{"formula": "NbCoNiGa", "sg": "F-43m", "xc": "r2SCAN+SOC", "μ_orb of Co (spins ∥ [1 −1 −1]) [μ_B]": 0.046, "μ_orb of Ni (spins ∥ [1 −1 −1]) [μ_B]": 0.009, "μ_orb of Co (spins ∥ [110]) [μ_B]": 0.051, "μ_orb of Ni (spins ∥ [110]) [μ_B]": 0.005}
{"formula": "Zn₂CdSe₂Te", "sg": "P3m1", "xc": "rMS-RPBEl", "formation energy [eV atom⁻¹]": -0.48}
{"formula": "TaN(11-20) [P-6m2]/rhombohedral Al₂O₃(01-12) junction", "xc": "r2SCAN+rVV10", "remark": "this method failed a lab check: work of separation", "work of separation per unit area [J/m2]": 1.85}
{"formula": "intermetallic Ta₃Mn₈Ga", "sg": "P3m1", "xc": "r²SCAN", "g(EF) [per eV per atom]": 0.58}